Computed values

Q: What does r2SCAN meta-GGA give for TaGd₂NaO₆ [P2₁/c, monoclinic]?
A: The mean atoms-in-molecules (AIM) charge on Na is 0.87 e, the mean atoms-in-molecules (AIM) charge on Gd is 2.17 e, the mean atoms-in-molecules (AIM) charge on Ta is 2.98 e and the mean atoms-in-molecules (AIM) charge on O is -1.36 e.

Q: What does r2SCAN meta-GGA give for EuYRh2B2N2 [P4mm]?
A: The mean atoms-in-molecules (AIM) charge on Eu is 1.57 e, the mean atoms-in-molecules (AIM) charge on Y is 1.97 e, the mean atoms-in-molecules (AIM) charge on Rh is -0.53 e, the mean atoms-in-molecules (AIM) charge on B is 0.82 e and the mean atoms-in-molecules (AIM) charge on N is -2.06 e.

Task: estimate the r²SCAN+rVV10 result for ordered Sb₂Se₁.₅S₁.₅ [P2₁/m, monoclinic].
Answer: mean atoms-in-molecules (AIM) charge on Sb 1.15 e, mean atoms-in-molecules (AIM) charge on Se -0.66 e and mean atoms-in-molecules (AIM) charge on S -0.87 e

Task: estimate the r²SCAN+rVV10 result for C₈H₄ClF₃N₄ [P2₁2₁2₁, orthorhombic].
Answer: mean atoms-in-molecules (AIM) charge on C 0.74 e, mean atoms-in-molecules (AIM) charge on H 0.13 e, mean atoms-in-molecules (AIM) charge on N -1.04 e, mean atoms-in-molecules (AIM) charge on Cl -0.19 e and mean atoms-in-molecules (AIM) charge on F -0.68 e

Q: What does r2SCAN meta-GGA give for La5RuGe2 [Pbam]?
A: The mean atoms-in-molecules (AIM) charge on La is 1.14 e, the mean atoms-in-molecules (AIM) charge on Ru is -1.91 e and the mean atoms-in-molecules (AIM) charge on Ge is -1.89 e.

Q: What does r²SCAN+rVV10 give for C₂₀H₂₀N₂O₈Zn [P-1, triclinic]?
A: The mean atoms-in-molecules (AIM) charge on N is -1.33 e, the mean atoms-in-molecules (AIM) charge on H is 0.19 e, the mean atoms-in-molecules (AIM) charge on Zn is 1.39 e, the mean atoms-in-molecules (AIM) charge on C is 0.37 e and the mean atoms-in-molecules (AIM) charge on O is -1.24 e.

Q: What does r2SCAN meta-GGA give for Zr2V2C3 [C2/m]?
A: The mean atoms-in-molecules (AIM) charge on Zr is 1.75 e, the mean atoms-in-molecules (AIM) charge on V is 1.22 e and the mean atoms-in-molecules (AIM) charge on C is -1.98 e.

Task: estimate the r²SCAN+rVV10 result for CaAg₂K₂Cl₆ [C2/m, monoclinic].
Answer: mean atoms-in-molecules (AIM) charge on K 0.87 e, mean atoms-in-molecules (AIM) charge on Ag 0.56 e, mean atoms-in-molecules (AIM) charge on Ca 1.59 e and mean atoms-in-molecules (AIM) charge on Cl -0.74 e

Q: What does r2SCAN meta-GGA give for Al₄Au₃La [P4/mmm, tetragonal]?
A: The mean atoms-in-molecules (AIM) charge on La is 1.65 e, the mean atoms-in-molecules (AIM) charge on Au is -2.87 e and the mean atoms-in-molecules (AIM) charge on Al is 1.74 e.

Task: estimate the r²SCAN+U+rVV10 result for RhCrCl₆ [C2, monoclinic].
Answer: mean atoms-in-molecules (AIM) charge on Cr 1.65 e, mean atoms-in-molecules (AIM) charge on Rh 1.01 e and mean atoms-in-molecules (AIM) charge on Cl -0.44 e

Q: What does r2SCAN meta-GGA give for CePmS3 [Pnma]?
A: The mean atoms-in-molecules (AIM) charge on Ce is 1.89 e, the mean atoms-in-molecules (AIM) charge on Pm is 1.95 e and the mean atoms-in-molecules (AIM) charge on S is -1.28 e.

Q: What does r2SCAN meta-GGA give for CaCdGe [P-62m]?
A: The mean atoms-in-molecules (AIM) charge on Ca is 1.37 e, the mean atoms-in-molecules (AIM) charge on Cd is -0.04 e and the mean atoms-in-molecules (AIM) charge on Ge is -1.33 e.